At the r²SCAN level, the Co-Pt compound CoPt3 in No. 123 (remark: metallic, and in good metals electrons carry most of the heat) shows a bulk/shear modulus ratio of 2.61, a longitudinal sound velocity of 4.52 km s⁻¹, a shear-wave speed cs of 2.28 km s⁻¹, a Debye sound velocity vD of 2.55 km s⁻¹, a Debye temperature of 313 K and a κ_min of 0.86 W/m-K.
According to GGA-PBEsol, the Ba-Co-Au compound Ba4CoAu in No. 12 has a Voigt–Reuss–Hill shear modulus of 5.85 GPa, a Hill-averaged Young's modulus of 15.34 GPa, a Poisson's ratio (Voigt–Reuss–Hill average) of 0.311, a polycrystalline longitudinal sound velocity of 1.996 km s⁻¹, a polycrystalline shear wave velocity of 1.046 km s⁻¹ and a Debye characteristic temperature from elastic data of 100.5 K.